First-principles data

PBEsol+DMFT gives PtPd3Fe4 (space group I4/mmm) a largest long-lived d-shell local moment in the paramagnetic state of 2.672 μ_B and a maximum short-time (τ = 0) d-shell moment of 2.857 μ_B.